CrSCl [Pmmn]; rev-vdW-DF2; unit cell volume (6 atoms): 118.6 Å³; volume per atom: 19.77 Å³
α-TiO; GGA-PBEsol; unit cell volume (20 atoms): 208.2 Å³
Ti3PdAg2 [P4/mmm]; PET-OMat-S (machine-learned potential); unit cell volume (6 atoms): 100.2 Å³
Pb5SSeTe3 [R3m]; MS1; unit cell volume (hexagonal axes): 945.8 Å³; number of atoms in the cell: 30
H4GeNCl3 [R3]; DFT-LDA; unit cell volume (hexagonal axes): 425.6 Å³; number of atoms in the cell: 27
K3Ru4P5 [P21/m]; r2SCAN+rVV10; unit cell volume: 531.6 Å³; number of atoms in the cell: 24
CaFAt [P4/nmm]; r2SCAN+D3(BJ); unit cell volume (6 atoms): 152.5 Å³; volume per atom: 25.42 Å³
WCu5 [R32]; EAM (force field); unit cell volume (hexagonal axes): 226.3 Å³; number of atoms in the cell: 18
PtAg3 [P4/mmm]; r2SCAN meta-GGA; unit cell volume: 66.68 Å³; number of atoms in the cell: 4; volume per atom: 16.67 Å³
Hf2ZrO6 [P-3m1]; r2SCAN meta-GGA; unit cell volume: 97.65 Å³; number of atoms in the cell: 9; volume per atom: 10.85 Å³
MoPt2Cd [P4/mmm]; r2SCAN meta-GGA; unit cell volume: 64.33 Å³; number of atoms in the cell: 4; volume per atom: 16.08 Å³
Ag2Hg2SiSeS4 [P1]; r2SCAN meta-GGA; unit cell volume (Z = 1): 236.9 Å³
La4Se3S5 [P1]; GAM; unit cell volume: 308.0 Å³; number of formula units Z: 1; volume per atom: 25.67 Å³
NiAs-type TiTe; DFT-LDA; unit cell volume (4 atoms): 80.99 Å³
Li3CuCl4 [R3m]; r2SCAN50+SOC; unit cell volume (hexagonal axes, Z = 3): 481.4 Å³
Ge3S2Se4 [P-3m1]; rVV10; unit cell volume: 203.5 Å³; number of atoms in the cell: 9; volume per atom: 22.61 Å³
Nb2N3 [Pnma]; revTPSS; unit cell volume: 199.6 Å³; number of atoms in the cell: 20; volume per atom: 9.980 Å³
CuAl [P6/mmm]; EAM (force field); unit cell volume: 99.99 Å³; number of atoms in the cell: 6
ThZnAsN [P63mc]; HSE06+D3; unit cell volume (Z = 2): 147.0 Å³
TaZn2 [Fd-3m]; SevenNet-l3i5 (machine-learned potential); unit cell volume (24 atoms): 360.2 Å³; volume per atom: 15.01 Å³
Cs2Pd3Se4 [Fmmm]; GGA-PBE; unit cell volume: 1116 Å³; number of atoms in the cell: 36; volume per atom: 31.01 Å³
Rb2TeO2F4 [I4/m]; HSE06 hybrid DFT; unit cell volume: 365.1 Å³; number of formula units Z: 2; volume per atom: 20.28 Å³
La2EuB10O19 [C2]; r2SCAN meta-GGA; unit cell volume: 675.8 Å³; number of formula units Z: 2
Ta2NiAl3 [R-3m]; MACE-MPA-0 (machine-learned potential); unit cell volume (hexagonal axes, 18 atoms): 266.3 Å³; volume per atom: 14.79 Å³
ZnAlBO4 [I-4]; r2SCAN meta-GGA; unit cell volume (Z = 2): 141.5 Å³
MgCuZn2O4 [P3m1]; SevenNet-l3i5 (machine-learned potential); unit cell volume: 97.52 Å³; number of atoms in the cell: 8
Zn2HgSeTe2 [P3m1]; SevenNet-0 (machine-learned potential); unit cell volume (Z = 1): 179.0 Å³
Ba5Bi5O13 [C2]; r2SCAN meta-GGA; unit cell volume (92 atoms): 1683 Å³; volume per atom: 18.29 Å³
Pd4Se3S5 [R3]; PET-OMat-S (machine-learned potential); unit cell volume (hexagonal axes): 674.1 Å³; number of formula units Z: 3
Ca3AuGa3Ge2 [P-62m]; r2SCAN meta-GGA; unit cell volume (Z = 1): 186.6 Å³; volume per atom: 20.73 Å³
CsCeTa2O7 [P4/mmm]; r2SCAN meta-GGA; unit cell volume (11 atoms): 172.3 Å³
GeHf5N8 [Pm]; optB88-vdW; unit cell volume: 213.3 Å³; number of atoms in the cell: 14